Calculated properties

Rh3CrMg2 [Cmmm] / r²SCAN / Fermi-level density of states: 0.36 per eV per atom
Ru3Ta [P63/mmc] / HSE06 / frequency of the lowest Γ-point optical mode (negative values denote imaginary frequencies): 66.98 1/cm
TaO5As [P4/n] / r²SCAN / V/N: 12.4 A^3/atom
C8H12HgN2S2 [C2/c] / r2SCAN+rVV10 / size of the S NMR quadrupolar coupling C_Q: 34.7 MHz / maximum sulfur nuclear quadrupole resonance (NQR) frequency: 18.6 MHz
Bi2Po3 [R-3m] / vdW-DF-cx / V/N: 36.0 A^3/atom
CuBC4N4 (2 2 1) surface [P-43m] / r2SCAN+rVV10 (remark: perhaps lowered by a distortion) / surface formation energy: 0.44 J/m²
GaAu4Ge [P2/m] / r²SCAN / DOS at the Fermi level (SOC included): 0.31 per eV per atom
ordered Cs0.5K0.5SH [Pm] / r2SCAN+rVV10 / size of the K NMR quadrupolar coupling C_Q: 0.638 MHz / maximum potassium nuclear quadrupole resonance (NQR) frequency: 0.334 MHz